{"formula": "AuAgF4", "sg": "Immm, #71", "xc": "r2SCAN+rVV10", "computed Eg^dir [eV]": 1.99, "computed band gap with SOC [eV]": 1.76}
{"formula": "RhFeCaAs2", "sg": "I-4m2, #119", "xc": "r2SCAN", "highest spin moment in any atom-centred sphere [Bohr magnetons]": 2.62}
{"formula": "NaPO3NH3", "sg": "P63", "case": "S on N's site", "xc": "HSE06", "(+/-) charge transition level above the VBM [eV]": 4.27, "(+/-) charge transition level below the CBM [eV]": 2.79}
{"formula": "Pt6Cu2Be", "sg": "P-31m", "xc": "r2SCAN", "E_f [eV per atom]": -0.21}
{"formula": "Ba3Si2B6O16", "sg": "P-1, #2", "xc": "r2SCAN", "principal component of the electric field gradient at the silicon site [×10²¹ V/m²]": -1.30, "EFG asymmetry (Si)": 0.75}
{"formula": "UCeNa2Cl8", "sg": "P2/m, #10", "xc": "r2SCAN+U", "average Na Bader charge [e]": 0.89, "average Ce Bader charge [e]": 2.12, "average U Bader charge [e]": 2.15, "average Cl Bader charge [e]": -0.76}
{"formula": "AlCu2Y5", "sg": "I4/mcm, #140", "xc": "r2SCAN", "K [GPa]": 57.0}
{"formula": "Mn4Sr3BaO12", "sg": "P-6m2, #187", "xc": "HSE06, on the structure from r2SCAN+U", "high-frequency relative permittivity": 5.35}
{"formula": "CoIn3", "sg": "P42/mnm", "case": "In 3d core level, reference: indium, in space group 139", "xc": "r2SCAN", "binding energy below the Fermi energy [eV]": 444.09, "core-electron binding energy shift (ΔCEBE) [eV]": 0.19, "initial-state contribution to the core-level shift [eV]": 0.12, "core-hole screening contribution to the binding energy shift [eV]": 0.07}
{"formula": "Mg6Ir2Pt", "sg": "P-3m1", "xc": "r2SCAN", "width of the photon-energy range with hyperbolic dispersion [eV]": 0.00, "average interband dielectric loss factor ε″ over the 800–2500 nm band": 35}
{"formula": "Sn2Ni3Sr", "sg": "C2/m, #12", "xc": "r2SCAN", "average Sr Bader charge [e]": 1.38, "average Ni Bader charge [e]": -0.38, "average Sn Bader charge [e]": -0.12}
{"formula": "film of Ni3P(110) [I-4] on Ca4Al6O13(100) [I-43m]", "xc": "r2SCAN+rVV10", "shortest nearest-neighbour distance across the interface [Å]": 1.95, "interface dipole [eV]": 2.29}
{"formula": "Tl2Pd3Se2", "sg": "R-3m, #166", "xc": "r2SCAN", "interband ε2 at 3 eV": 11, "interband ε2 at 5 eV": 5.6}
{"formula": "Ga2Rh2Y", "sg": "P4/nmm, #129", "xc": "r2SCAN", "density of electronic states at εF [per eV per atom]": 0.46}
{"formula": "C14H26NiO6", "sg": "P-1, #2", "xc": "r2SCAN+rVV10", "E_f [eV per atom]": -0.41}
{"formula": "Cs3MnF5", "sg": "I4/mcm", "xc": "r2SCAN+SOC", "magnetocrystalline anisotropy constant [MJ/m³]": 0.013, "magnetocrystalline anisotropy energy [meV per magnetic atom]": 0.017}
{"formula": "Ca2La4SrBaO10", "sg": "I422, #97", "xc": "PBEsol", "lowest optical phonon frequency at Γ (imaginary shown as negative) [cm^-1]": -76.75, "⟨ε∞⟩": 4.661, "directionally averaged long-wavelength refractive index": 2.159, "extraordinary minus ordinary refractive index": -0.028}
{"formula": "NbAgCl6", "sg": "C2/m, #12", "xc": "r2SCAN+rVV10", "intralayer electron effective mass [m_0]": 1.5, "electron density-of-states effective mass [m_0]": 3.1, "300 K effective density of conduction-band states NC [cm⁻³]": 1.4e+20, "energy offset of the second conduction band from the first [eV]": 0.16, "hole effective mass [m_0]": 1.7, "in-plane hole mass [m_0]": 1.4}
{"formula": "Ir5Fe2Mn", "sg": "Pbam, #55", "xc": "r2SCAN", "average Mn Bader charge [e]": 0.89, "average Fe Bader charge [e]": 0.81, "average Ir Bader charge [e]": -0.50}
{"formula": "Nb2MoTe6", "sg": "C2/m", "case": "-0.5% biaxial strain in the (100) plane", "xc": "rev-vdW-DF2", "DOS within ~0.2 eV of EF [states/eV per atom]": 0.382, "E_strain [meV/atom]": 0.480, "mean in-plane normal stress in the tension-positive convention [GPa]": -0.438}
{"formula": "CaZr2N3", "sg": "Immm", "xc": "r2SCAN", "E_f [eV per atom]": -1.62}
{"formula": "film of Al2O3(100) [C2/m] on Nb(110) [Im-3m]", "xc": "r2SCAN+rVV10", "remark": "an idealized interface; this method failed its lab check", "inverse areal capacitance of the interface with ions held fixed [m²/F]": -0.8, "interface contribution to EOT (frozen ions) [Å]": -0.3}
{"formula": "Cu2BaF8", "sg": "I422, #97", "xc": "r2SCAN", "electron density-of-states effective mass [m_0]": 16, "300 K effective density of conduction-band states NC [cm⁻³]": 1.6e+21, "energy offset of the second conduction band from the first [eV]": 0.00, "hole effective mass [m_0]": 13, "hole density-of-states effective mass [m_0]": 13, "effective density of states in the valence band at 300 K [cm⁻³]": 1.1e+21}
{"formula": "BeHgTe2", "sg": "Pmc21, #26", "xc": "r2SCAN and r2SCAN+rVV10", "n (E ∥ a)": 2.975, "nb": 3.088, "index of refraction for c-polarized light": 3.067}
{"formula": "Bi2GeTe4", "sg": "R-3m, #166", "xc": "HSE06+D3", "E_f [eV per atom]": -0.20, "measured": "formation enthalpy -114 kJ/mol"}
{"formula": "Mg3NbAu4", "sg": "P4/mmm", "xc": "HSE06", "mean atomic volume [Å^3/atom]": 17.5}
{"formula": "ZnAg3Mg2", "sg": "Cmmm, #65", "xc": "r2SCAN", "Ag 4d projected DOS at the Fermi level (states/eV per Ag atom)": 0.024, "Zn 3d projected DOS at the Fermi level (states/eV per Zn atom)": 0.004}
{"formula": "GaYS3", "sg": "Ama2, #40", "case": "Mg atom occupying an Y lattice site", "xc": "r2SCAN+rVV10 with HSE06 band edges", "no-phonon line energy for electron trapping by the defect in charge state 0 [eV]": 2.14, "lattice relaxation energy for electron capture by the 0 charge state [eV]": 0.68, "avg. phonon energy (e⁻ capture at q = 0) [meV]": 28, "Huang–Rhys factor S (lower bound, electron capture, q = 0)": 23.9, "classical barrier for electron capture by multiphonon emission at a center of charge 0 [eV]": 0.78, "emission maximum assuming radiative electron capture by a center of charge 0 [eV]": 1.46}
{"formula": "Pm-3m TiIr3(100) on Pnma CuSbS2(001)", "xc": "r2SCAN+rVV10", "remark": "this method failed a lab check: work of separation", "work of interfacial separation [J/m^2]": 2.95}
{"formula": "ZrGeTe3Se", "sg": "Cmc21", "xc": "HSE06+SOC", "intrinsic thermopower at 600 K [uV/K]": -12, "intrinsic thermopower at 900 K [uV/K]": 1}
{"formula": "Ti2K3Br9", "sg": "P21, #4", "xc": "HSE06", "largest unsigned sphere-projected magnetic moment among titanium sites [Bohr magnetons]": 0.83}
{"formula": "UMn2Rb2Se6", "sg": "C2/m, #12", "xc": "r2SCAN+rVV10", "density of electronic states at εF [per eV per atom]": 0.21}